Calculated properties

L10 NiFe in P4/mmm was studied in EAM (force field), where its unit-cell volume (Z = 1) equals 22.67 Å³ and its volume per atom equals 11.33 Å³. Within PBEsol, Ag3Sb in Cmcm is found to have a cell volume of 307.2 Å³ and a number of formula units Z of 4. Ti2AlSi3 in Amm2 was studied in r2SCAN, where its conventional cell volume (12 atoms) equals 174.4 Å³ and its volume per atom equals 14.53 Å³. Within rMS-RPBEl, RhSi2 in Fm-3m is found to have a unit-cell volume of 180.9 Å³ and a number of atoms in the cell of 12. Au2InGa2 in P63/mmc was studied in SevenNet-l3i5 (machine-learned potential), where its unit-cell volume (10 atoms) equals 212.5 Å³. Within PET-MAD-S 1.6 (machine-learned potential), ordered Si0.5Ge0.2Sn0.3 in Imm2 is found to have a unit cell volume (20 atoms) of 496.4 Å³. Y2PtO2 in I4/mmm was studied in WC, where its cell volume (Z = 2) equals 166.8 Å³. Mg3PtZn2 in P4/mmm was studied in MACE-MPA-0 (machine-learned potential), where its unit cell volume equals 102.6 Å³ and its number of atoms in the cell equals 6. Within r2SCAN+U, NiAlO2(OH)2 in Pmc21 is found to have a conventional cell volume of 121.0 Å³, a number of formula units Z of 2 and a volume per atom of 7.560 Å³. W3Ta in Pm-3n was studied in EAM (force field), where its unit cell volume equals 133.6 Å³ and its number of formula units Z equals 2. cubic Laves phase LaOs2 was studied in PBEsol+U, where its cell volume equals 449.4 Å³ and its number of formula units Z equals 8. HfSiO4 (hafnium silicate) in Cmmm was studied in PBEsol, where its unit cell volume equals 122.9 Å³, its number of formula units Z equals 2 and its volume per atom equals 10.24 Å³. Sr2RhC2 in P-3m1 was studied in r2SCAN, where its unit cell volume equals 104.8 Å³ and its number of atoms in the cell equals 5. VFe2Co in Fm-3m was studied in r2SCAN, where its unit cell volume equals 193.3 Å³ and its number of atoms in the cell equals 16. HoPt3 in Pm-3m was studied in PBEsol, where its unit cell volume (4 atoms) equals 66.28 Å³. Within LDA, PdAl2 in Fm-3m is found to have a unit cell volume of 199.1 Å³ and a number of atoms in the cell of 12. Within HSE06+D3, (C5H6N5)2Cl2·H2O in P2/c is found to have a volume of the unit cell (Z = 2) of 744.4 Å³ and a volume per atom of 10.06 Å³. YZrBi in P4/nmm was studied in MACE-MPA-0 (machine-learned potential), where its unit cell volume (Z = 2) equals 160.9 Å³. ThOSe (thorium oxyselenide) in P213 was studied in PBE, where its unit cell volume (Z = 4) equals 258.0 Å³. V3Cr in P4/mmm was studied in mBEEF, where its cell volume equals 49.88 Å³ and its number of formula units Z equals 1. LaIrCo2 in C2/m was studied in optPBE-vdW, where its cell volume V equals 151.5 Å³ and its number of atoms in the cell equals 8. NaTl2AsCl6 in R-3 was studied in r2SCAN+rVV10, where its unit-cell volume (hexagonal axes, Z = 3) equals 794.7 Å³ and its volume per atom equals 26.49 Å³. Within r2SCAN, CaAg2AlS4 in I-42m is found to have a conventional cell volume of 333.3 Å³, a number of formula units Z of 2 and a volume per atom of 20.83 Å³. Within MACE-MPA-0 (machine-learned potential), anti-Ruddlesden–Popper Ba4As2O in I4/mmm is found to have a volume of the conventional unit cell (Z = 2) of 472.2 Å³.